Formula  Symmetry  Case  Theory  Remark  Magnetic moment per atom [μB/atom]
C₇N  R3m, #160  -  DFT (r2SCAN)  -  0.0
2H-lanthanum(II) bromide  -  -  r2SCAN+rVV10  -  0.0
NiRh₂ (101̄0)  P3̄m1, #164  6.8 Å thick layer  hybrid DFT (HSE06)  -  0.9
CsPrCdS3  Cmcm  -  DFT (r2SCAN)  4f moments left out  0.0
NiPd₅ (110)  P4/mmm, #123  5.8 Å thick layer  DFT (LDA)  -  0.3
Cd₂HgS₂Se  P3m1, #156  -  r2SCAN+rVV10  -  0.0
LaGeP2  C2/m  -  r2SCAN+rVV10  -  0.0
Hf4Fe2In5  P2/m  -  DFT (r2SCAN)  -  0.2